First-principles data

Calculations on TlAgBi2SnSe2S3 in No. 156 with r2SCAN+rVV10 yield a conventional cell volume (Z = 1) of 264.3 Å³.
Calculations on DyMn3CoC in P6/mmm with DFT-PBE yield a conventional cell volume (Z = 2) of 154.7 Å³.
With r2SCAN+rVV10, we obtain for TiNb3Se8 in No. 164 a conventional cell volume (Z = 1) of 267.3 Å³.
Calculations on VMoWS4 in No. 8 with DFT-r2SCAN (remark: not the ground state) yield a conventional cell volume of 231.2 Å³ and a number of formula units Z of 2.
Calculations on W in Fm-3m with PBEsol+SOC yield a conventional cell volume of 64.20 Å³ and a number of atoms in the cell of 4.
Calculations on ZrICl in No. 2 with rVV10 yield a conventional cell volume (12 atoms) of 334.0 Å³.
Calculations on Ba4AsBr5 in Immm with r2SCAN+rVV10 yield a conventional cell volume of 791.8 Å³ and a number of formula units Z of 2.
Calculations on In2AlGaSe2Te2 in No. 6 with PBE+D3(BJ) yield a conventional cell volume of 236.0 Å³ and a number of formula units Z of 1.
With PET-OMAD-S (machine-learned potential), we obtain for Hg2STe in No. 160 a conventional cell volume (hexagonal axes) of 358.3 Å³, a number of formula units Z of 3 and a volume per atom of 29.86 Å³.
With SevenNet-0+D3(BJ) (machine-learned potential), we obtain for Bi3SbTe6 in No. 160 a conventional cell volume (hexagonal axes) of 989.0 Å³ and a number of atoms in the cell of 30.
With SevenNet-l3i5 (machine-learned potential), we obtain for BaSrNb2O6 in P4/mmm a conventional cell volume of 140.2 Å³, a number of formula units Z of 1 and a volume per atom of 14.02 Å³.
Calculations on indium monoselenide (InSe) in No. 58 with DFT-PBE (remark: doubtful: it relaxed to a cell whose proportions differ from the given one's by over 8%) yield a conventional cell volume (8 atoms) of 227.0 Å³ and a volume per atom of 28.38 Å³.